Computed values

When GaAl7N7As [Pm] is calculated with BEEF-vdW, the theoretical gap between the highest occupied and lowest unoccupied levels is 0.000 eV.